DFT results

monoclinic Ru2Si (Cm) | r²SCAN | lightness (L*): 79 | redness (a*): 3 | b* coordinate in CIELAB colour space: 0.00 | CIELAB chroma: 3
tetragonal FeCoIr (I4mm) | r²SCAN | lightness (L*): 79 | redness (a*): 2 | b* coordinate in CIELAB colour space: 5 | CIELAB chroma: 6
tetragonal Sc5RuAg4 (P4/mmm) | r²SCAN | lightness (L*): 70 | redness (a*): 6 | b* coordinate in CIELAB colour space: 2 | CIELAB chroma: 7
monoclinic CaAu4In5 (C2/m) | r²SCAN | lightness (L*): 90 | redness (a*): -1 | b* coordinate in CIELAB colour space: 1 | CIELAB chroma: 2
SrAgIn6 (P4/mmm) | r²SCAN | lightness (L*): 84 | redness (a*): 1 | b* coordinate in CIELAB colour space: -3 | CIELAB chroma: 3
orthorhombic Pt7Ag3 (Amm2) | r²SCAN | lightness (L*): 87 | redness (a*): 0.00 | b* coordinate in CIELAB colour space: 5 | CIELAB chroma: 5
Ca2IrGa3 (R-3m) | r²SCAN | lightness (L*): 80 | redness (a*): 2 | b* coordinate in CIELAB colour space: 12 | CIELAB chroma: 12
rhombohedral La2Fe3Co (R-3m) | r²SCAN | lightness (L*): 80 | redness (a*): 1 | b* coordinate in CIELAB colour space: 3 | CIELAB chroma: 3
monoclinic Ta5Ru6Sn (P2/m) | r²SCAN | lightness (L*): 79 | redness (a*): 1 | b* coordinate in CIELAB colour space: 0.00 | CIELAB chroma: 1
Ba2TlIn (Amm2) | r²SCAN | lightness (L*): 80 | redness (a*): -2 | b* coordinate in CIELAB colour space: -1 | CIELAB chroma: 2
CaLaRhAu (Amm2) | r²SCAN | lightness (L*): 78 | redness (a*): 0.00 | b* coordinate in CIELAB colour space: 3 | CIELAB chroma: 3
Pd9Te4 (P21/c) | r²SCAN | lightness (L*): 78 | redness (a*): 2 | b* coordinate in CIELAB colour space: 7 | CIELAB chroma: 7